| formula | symmetry | method | remark | result |
|---|---|---|---|---|
| B3 C5 U4 | Pmm2, #25 | r2SCAN | the magnetic order is undecided | total magnetic moment per atom 0.24 μ_B/atom |
| Ca1 Fe1 O5 P1 | C2/c, #15 | r2SCAN | - | calculated smallest direct gap 1.17 eV |